DFT results

formula, symmetry, theory, computed band gap [eV]
monoclinic MgSc2HfN4, #10, HISS+SOC, 1.24